First-principles data

| Crystal | Space group | Method | Result |
|---|---|---|---|
| VMnGa intermetallic | I4mm | r2SCAN | unit cell volume 74.98 Å³; number of formula units Z 2 |
| potassium thorium fluoride K5Th2F13 | C2/m | r2SCAN | unit cell volume (Z = 2) 771.2 Å³; volume per atom 19.28 Å³ |
| SrClI | P4/nmm | SCAN+rVV10 | unit cell volume 188.4 Å³; number of atoms in the cell 6 |
| zinc-blende SnC | - | r2SCAN | unit cell volume (8 atoms) 127.9 Å³ |
| ordered GaAs0.75P0.25 | Amm2 | PET-OMat-S+D3(BJ) (machine-learned potential) | unit cell volume 375.5 Å³; number of atoms in the cell 16 |
| LuZnSn intermetallic | F-43m | LDA | unit cell volume 254.0 Å³; number of formula units Z 4 |
| MnRu5Ga4 intermetallic | P4/mmm | r2SCAN | unit cell volume 134.4 Å³; number of formula units Z 1; volume per atom 13.44 Å³ |
| Zr3Si3N8 | R-3m | PET-OMat-S (machine-learned potential) | unit cell volume (hexagonal axes, 42 atoms) 466.8 Å³ |
| TaWMo intermetallic | I4mm | MACE-MPA-0 (machine-learned potential) | unit cell volume 99.18 Å³; number of formula units Z 2; volume per atom 16.53 Å³ |
| Hg2AsF | P-6m2 | PET-OMat-S (machine-learned potential) | unit cell volume (Z = 1) 98.68 Å³; volume per atom 24.67 Å³ |
| K2Cr2HAsO10 | P32 | r2SCAN | unit cell volume 745.0 Å³; number of formula units Z 3; volume per atom 15.52 Å³ |
| HgSO4 | Pmn21 | r2SCAN | unit cell volume (12 atoms) 154.2 Å³ |